DFT results

At the r2SCAN meta-GGA level, the (111) surface of Ac (actinium) in Fm-3m shows a work function of 2.99 eV.
At the r2SCAN+rVV10 level, Li2In2SiSe4 in Ibam shows a calculated direct band gap of 1.99 eV.
According to r2SCAN+U, Y2MnO4(AsO4) in I-4m2 has a calculated direct band gap of 1.89 eV.
At the HSE06 hybrid DFT level, Ba4Lu2Ti2O11 in R-3m shows a calculated energy gap of 5.48 eV.
At the r2SCAN meta-GGA level, SrRuO3 (monostrontium ruthenate) in Pnma shows a largest site-resolved magnetic moment of 1.13 Bohr magnetons, a magnetization of 0.38 T, a Fermi-level spin polarization magnitude of 100 % and a FM stabilisation energy against the most favourable competing order of 35 meV per magnetic atom. Experimentally, SrRuO3 (Pnma) has an ordered moment of 1.4 μB (perovskite, for Ru, neutron diffraction) and a saturation magnetisation of 0.25 T (orthorhombic, 0 K).
At the GGA-PBEsol level, a (311) film of Au (about 9 Å thick, with Pt for the outermost Au) shows an average DOS within approximately ±0.2 eV of the Fermi level of 0.572 states/eV per atom.
At the HSEsol level, Si7Ge in P-43m shows a calculated minimum vertical band gap of 0.920 eV.
According to r2SCAN+rVV10, NaGeBO4 in R3c has a static dielectric constant ε0 of 6.4.